DFT results

## tetragonal Mn4FeAl5 (P4/mmm)
PBEsol+DMFT at 600 K with a fixed double counting results
smaller of the magnetic-ion shares of the valence and conduction band edge states in DMFT, taken as 0 when no gap exists or a wide band sets it: 0.00 %

## cubic Co3Zn3C (Fd-3m), double counting: fixed, bands: pbesol, kelvin: 600
PBEsol+DMFT at 600 K with a fixed double counting results
smaller of the magnetic-ion shares of the valence and conduction band edge states in DMFT, taken as 0 when no gap exists or a wide band sets it: 0.00 %

## tetragonal LiZr8CoPd8Pb8 (P-42m), double counting: fixed, bands: r2scan, kelvin: 600
r2SCAN+DMFT at 600 K with a fixed double counting results
smaller of the magnetic-ion shares of the valence and conduction band edge states in DMFT, taken as 0 when no gap exists or a wide band sets it: 0.00 %

## orthorhombic Mo2Fe2SiAs (Pmc2_1), double counting: fixed, bands: r2scan, kelvin: 600
r2SCAN+DMFT at 600 K with a fixed double counting results
smaller of the magnetic-ion shares of the valence and conduction band edge states in DMFT, taken as 0 when no gap exists or a wide band sets it: 0.00 %

## tetragonal MnFe4N5 (I-4), j: 1.1, double counting: following, bands: r2scan, kelvin: 600
r2SCAN+DMFT at 600 K with J = 1.1 eV results
smaller of the magnetic-ion shares of the valence and conduction band edge states in DMFT, taken as 0 when no gap exists or a wide band sets it: 0.00 %

## Ti4Mn2Al (R-3m), double counting: fixed, bands: r2scan, kelvin: 600
r2SCAN+DMFT at 600 K with a fixed double counting results
smaller of the magnetic-ion shares of the valence and conduction band edge states in DMFT, taken as 0 when no gap exists or a wide band sets it: 0.00 %

## orthorhombic MnRhSi (Pnma)
PBEsol+DMFT at 600 K with a fixed double counting results
smaller of the magnetic-ion shares of the valence and conduction band edge states in DMFT, taken as 0 when no gap exists or a wide band sets it: 0.00 %

## hexagonal Ta2Mn3Ru (P6_3/mmc), double counting: fixed, bands: pbesol, kelvin: 300
PBEsol+DMFT at 300 K with a fixed double counting results
smaller of the magnetic-ion shares of the valence and conduction band edge states in DMFT, taken as 0 when no gap exists or a wide band sets it: 0.00 %

## trigonal Ti4Mn6GeSi (P-3m1), j: 0.92, double counting: fixed, bands: pbesol, kelvin: 600
PBEsol+DMFT at 600 K with J = 0.92 eV and a fixed double counting results
smaller of the magnetic-ion shares of the valence and conduction band edge states in DMFT, taken as 0 when no gap exists or a wide band sets it: 0.00 %

## NiRh2Se4 (C2/m)
PBEsol+DMFT at 600 K with a fixed double counting results
smaller of the magnetic-ion shares of the valence and conduction band edge states in DMFT, taken as 0 when no gap exists or a wide band sets it: 0.00 %

## cubic VSe2 (Pa-3), double counting: following, bands: r2scan, kelvin: 600
r2SCAN+DMFT at 600 K results
smaller of the magnetic-ion shares of the valence and conduction band edge states in DMFT, taken as 0 when no gap exists or a wide band sets it: 38 %

## rhombohedral Fe3NiSi (R-3m), double counting: fixed, bands: r2scan, kelvin: 600
r2SCAN+DMFT at 600 K with a fixed double counting results
smaller of the magnetic-ion shares of the valence and conduction band edge states in DMFT, taken as 0 when no gap exists or a wide band sets it: 0.00 %
DMFT lasting moment m averaged over the Fe sites: 1.61 Bohr magnetons